DFT results

[SevenNet-l3i5+D3(BJ) (machine-learned potential)] AlInGa4N6 [Cm]: unit cell volume (24 atoms) = 286.2 Å³, volume per atom = 11.93 Å³